## FeO8Re2 (C2/m)
r2SCAN+U+rVV10 results
other spins edge below the valence band top: 1.65 eV
other spins edge above the conduction band bottom: 0.48 eV

## FeCo3Al2 (P4/mmm), +0.5% uniaxial strain along [001]
PBEsol+SOC results
net magnetic moment: 0.8 μB per atom